Compound, Space group, System, Method, Remark, Result
AlCoGa₄, I4/mcm, "neutral Al antisite on the Co site, 24 atoms per supercell", DFT (r2SCAN), -, average nearest-neighbor outward relaxation at the defect site 0.130 angstrom; maximum displacement of a host atom from its unrelaxed position 0.137 angstrom
GeLaNaO₄, P4/nmm, same cell size and shape as NaLaHfO₄, DFT (r2SCAN), -, lowest optical phonon frequency at Γ (imaginary shown as negative) -68.72 cm⁻¹
Ag2MoO4, Fd-3m, -, DFT (r2SCAN), -, "wavenumber of the most intense infrared band 783 cm⁻¹; infrared intensity IIR of the strongest IR-active phonon 3645 km/mol; total infrared intensity 4053 km/mol; ωLO,max 861 cm⁻¹"
CaMnP2O7, P-1, -, r²SCAN+U shifted to the HSE06 gap, -, n(0) 1.67; electronic contribution to the dielectric constant 2.80; n at 589 nm 1.69; long-wavelength refractive-index anisotropy 0.021; Δn at 589 nm 0.021; Abbe number Vd 71
scheelite-type EuMoO₄, -, -, DFT (r2SCAN), -, rms vibrational amplitude of europium along a single axis at T = 298 K 0.080 angstrom; rms vibrational amplitude of molybdenum along a single axis at T = 298 K 0.076 angstrom; rms vibrational amplitude of oxygen along a single axis at T = 298 K 0.100 angstrom
CuLa₂Pd₄Si₃, P4̄m2, -, DFT (r2SCAN), -, bulk elastic modulus 126 GPa
TiNi5Ge, I4mm, -, DFT (r2SCAN), -, total magnetic moment per atom 0.00 μB/atom
La2CuAlS5, Cmc21, -, DFT (r2SCAN), -, electron effective mass along a 0.53 m_e; electron effective mass me* along the c direction 0.76 m_e; effective electron mass in the b direction 2.1 m_e
AgNb₃O₈, Ibam, -, hybrid DFT (HSE06), -, computed band gap Eg 3.04 eV
O₂S₂Sr₂Zr, I4/mmm, -, DFT (LDA), doubtful, effective mass of electrons 0.62 m_e
Ni2Sn3, P63/mmc, -, DFT (r2SCAN), -, formation energy from the elements -0.16 eV per atom
double perovskite Ba₂MgMoO₆, -, -, DFT-PBEsol, -, atomic volume 13.0 Å³ per atom